compound; space group; functional; remark; net magnetic moment [μB/formula unit]
KNp2O7; Cmcm; r2SCAN; -; 1.0
Zr2Fe2Ga; P4/mbm; r2SCAN; -; 3.2
CsZnBiAs; I4/mmm; r²SCAN+rVV10; -; 0.00
FePd6AlB; P4; r2SCAN; -; 0.00
NiRh3Al5O; P-4m2; PBEsol; the magnetic order is undecided; 0.05
Ta3NbV6Ge2; P3m1; r2SCAN; -; 0.00
BaIrSiO6; P312; HSE06; another spin order may be lower; 3.00
Zr3AlC2 MAX phase; P63/mmc; PBEsol; -; 0.00